First-principles data

Crystal & Symmetry & Method & Energy above the convex hull [meV per atom] & Energy of cohesion [eV per atom] & D(E$_F$) [per eV per atom] & Sommerfeld parameter γ from the bare DOS at E$_F$ [mJ/(mol K²)] & Calculated density [g/cm3] \\
\hline
Ag$_2$(PF$_6$)F$_2$ & P$\bar{3}$m1 & DFT (r2SCAN) & 78 & 3.54 & 0.08 & 2.1 & 4.32 \\